Computed values

formula	symmetry	functional	result
lead diselenide	P-3m1	r2SCAN+rVV10	cell volume 78.00 Å³; number of formula units Z 1; volume per atom 26.00 Å³
CuV2O6	P-1	MACE-MPA-0+D3(BJ) (machine-learned potential)	cell volume V (9 atoms) 110.8 Å³
GaAl2Sb3	I-4m2	PBEsol	volume of the unit cell (12 atoms) 349.3 Å³
ordered Ta0.5Nb0.5Ru3	P4/mmm	r2SCAN	unit cell volume 116.1 Å³; number of atoms in the cell 8
fluorite-type strontium fluoride	-	PBE	cell volume V 201.5 Å³; number of formula units Z 4; volume per atom 16.79 Å³
CuGeAsSe	Pca21	HSE06	conventional cell volume (16 atoms) 351.7 Å³; volume per atom 21.98 Å³
PbThO3	P4/nmm	HSE06	conventional cell volume 176.3 Å³; number of atoms in the cell 10
Ba2Ca3Ge	R-3m	AM05	unit-cell volume (hexagonal axes) 698.0 Å³; number of formula units Z 3; volume per atom 38.78 Å³